First-principles data

LiSn2SbTe4 (P2/m); r²SCAN+rVV10; density of states at the Fermi level: 0.094 per eV per atom
intermetallic CrPd14Sn (P4/mmm); DFT (r2SCAN); μ_0M_s: 0.14 T; electron spin polarisation at ε_F: 29 %